## BaInAlSi (I41)
DFT (r2SCAN) results
volume: 26.5 Å3/atom

## AuAgCl₆ (R3̄, #148), -1.5% (0001) biaxial strain
CHGNet 0.3.0 (machine-learned potential) results
remark: without LO-TO splitting
highest-frequency Γ mode without LO–TO splitting: 203 cm⁻¹

## Ti₂NbSi₂ (P4/mbm, #127), Zr-for-Ti substitution, site fraction 1/12
DFT (r2SCAN) results
ΔE_sub: 0.01 eV

## Sc₃HfGa₄ (Pmma, #51)
DFT (r2SCAN) results
Fermi-level DOS including spin-orbit effects: 0.50 per eV per atom